DFT results

* rhombohedral CsMnCl3 (space group No. 166): r2SCAN+rVV10 unit-cell volume (hexagonal axes, 45 atoms) 1214 Å³, volume per atom 26.97 Å³
* L12 NbZn3: PBEsol conventional cell volume 58.32 Å³, number of atoms in the cell 4
* tetragonal InSc2Hf (space group No. 123): HSE06 cell volume (Z = 1) 91.91 Å³
* tetragonal MgTiS3 (space group No. 99): SevenNet-l3i5+D3(BJ) (machine-learned potential) unit cell volume (5 atoms) 119.4 Å³
* monoclinic Cs4PdNiBi4 (space group No. 12): PET-OMat-S (machine-learned potential) unit-cell volume 849.6 Å³, number of atoms in the cell 20, volume per atom 42.48 Å³
* tetragonal Ru4Ta3O14 (space group No. 136): r2SCAN cell volume V (Z = 2) 464.9 Å³, volume per atom 11.07 Å³
* trigonal In4P2BiSb (space group No. 156): LDA unit cell volume (8 atoms) 238.0 Å³
* orthorhombic NaLi2TaO4 (space group No. 31): r2SCAN volume of the unit cell (16 atoms) 199.5 Å³
* trigonal Hg2ZnSe3 (space group No. 156): r2SCAN unit cell volume (6 atoms) 163.0 Å³
* In4GaAs4Sb (space group I-4m2): r2SCAN+D3(BJ)-ATM unit-cell volume 564.5 Å³, number of atoms in the cell 20
* orthorhombic B5N3P2 (space group No. 44): PET-OMAD-S (machine-learned potential) conventional cell volume (20 atoms) 158.2 Å³
* rhombohedral Ge5SSe2Te2 (space group No. 160): HSE06 unit cell volume (hexagonal axes) 733.5 Å³, number of formula units Z 3
* monoclinic Cd3HgZn2Te5Se (space group No. 8): LDA unit cell volume (24 atoms) 729.3 Å³
* TaFeGa5 (space group P4/mmm): r2SCAN unit cell volume 106.0 Å³, number of formula units Z 1
* trigonal LiSmSe2 (space group No. 156): r2SCAN cell volume V 106.4 Å³, number of atoms in the cell 4
* tetragonal CdGa2Te4 (space group No. 111): r2SCAN cell volume 229.5 Å³, number of formula units Z 1
* Fe7CoN (space group I-4m2): r2SCAN unit-cell volume (18 atoms) 201.2 Å³
* Ba3ZnP2O (space group P4/mmm): PBEsol cell volume 211.4 Å³, number of formula units Z 1
* orthorhombic ZrAgInSn (space group No. 47): vdW-DF-cx conventional cell volume (4 atoms) 82.03 Å³
* zinc-blende AlP (space group No. 216): GFN1-xTB (tight binding) unit cell volume 172.0 Å³, number of formula units Z 4
* orthorhombic Ac2O2(CO3) (space group No. 63): r2SCAN conventional cell volume 508.5 Å³, number of formula units Z 4
* rhombohedral Ca4AgAu2Bi (space group No. 166): PBEsol unit-cell volume (hexagonal axes, 24 atoms) 604.9 Å³
* hexagonal W2N3 (space group No. 194): r2SCAN+D3(BJ) volume of the conventional unit cell (Z = 2) 111.2 Å³
* monoclinic B4As3P (space group No. 8): MS-B86bl cell volume V (Z = 2) 213.2 Å³